Computed values

HSE06 with spin-orbit coupling run on Hg2Be3Si5As10 in #82 finished: Eg(HSE06) − Eg(HSE06+SOC) = 0.14 eV